Computed values

formula	space group	method	result
TaNbGeSi₃	#99	SevenNet-0 (machine-learned potential)	conventional cell volume 92.75 Å³; number of formula units Z 1
MgIn₂Hf₃Ir₆	#71	PET-OMat-S (machine-learned potential)	conventional cell volume (Z = 2) 405.4 Å³